Computed values

Crystal & Space group & Theory & Intraband plasma frequency ω_p (isotropic average) [eV] & Unscreened plasma energy in the basal plane [eV] & Drude plasma energy ħω_p along the c axis [eV] & Directionally averaged resistivity–mean free path product [10⁻¹⁶ Ω m²] & ρ_0λ within the basal plane [10⁻¹⁶ Ω m²] & out-of-plane (c-axis) ρλ product [10⁻¹⁶ Ω m²] \\
\hline
Hf2TiN2 & R3m & GGA-PBEsol & 3.108 & 3.128 & 3.070 & 13.05 & 12.52 & 14.25 \\
BaGeAs & P-6m2 & r2SCAN meta-GGA & 4.655 & 5.160 & 3.430 & 18.10 & 15.32 & 28.39 \\